Within r2SCAN, tetragonal Si3Sr5 [I4/mcm, No. 140] is found to have a cell volume of 1034 Å³ and a number of formula units Z of 4.
cubic Ba2GaO6Ta [Fm-3m, No. 225] was studied in SevenNet-l3i5 (machine-learned potential), where its cell volume V equals 542.4 Å³ and its number of formula units Z equals 4.
LiMg2O2F [P-3m1] was studied in r²SCAN+U, where its conventional cell volume (6 atoms) equals 59.64 Å³ and its volume per atom equals 9.940 Å³.
Within r²SCAN+rVV10, trigonal Bi4Sb3Te [P-3m1, No. 164] is found to have a cell volume V of 1612 Å³ and a number of formula units Z of 6.
CaMnF6 [Fm-3m] was studied in HSE06, where its conventional cell volume equals 536.1 Å³, its number of formula units Z equals 4 and its volume per atom equals 16.75 Å³.
orthorhombic Ge2Pd2PtRh [Pmc21, No. 26] was studied in r2SCAN, where its conventional cell volume (Z = 2) equals 178.6 Å³ and its volume per atom equals 14.88 Å³.
Within r²SCAN+rVV10, monoclinic CaLaSb4Y2 [P2/m, No. 10] is found to have a conventional cell volume (8 atoms) of 252.4 Å³.
orthorhombic tungsten monoboride [Pnma, No. 62] was studied in r2SCAN, where its conventional cell volume equals 83.04 Å³ and its number of atoms in the cell equals 8.